| compound | space group | system | method | remark | result |
|---|---|---|---|---|---|
| GeO6Ta2 | Cc | Cl_O, on the 4a site, fractional coordinates 0.42, 0.42, 0.08 | r2SCAN with HSE06 band edges | - | ZPL (h⁺ capture at q = 0) 2.72 eV; Franck–Condon relaxation energy on hole trapping by the 0 charge state 0.87 eV; average phonon energy ⟨ħω⟩ for hole trapping at a defect of charge 0 74 meV; lower bound on the Huang–Rhys factor S for hole capture in charge state 0 11.8; crossing-point barrier for nonradiative multiphonon hole capture by the center in charge state 0 0.99 eV; Eem (radiative h⁺ capture, initial charge 0) 1.85 eV |
| Mo(100)/1L-MoSSe (S side down) | - | - | r2SCAN+rVV10 | the sheet didn't stay whole | work per unit area to rigidly separate the interface 2.927 J/m²; interfacial spacing 2.041 Å; contact work function 3.908 eV; vacuum-level shift ΔE_vac upon sheet adsorption 0.375 eV |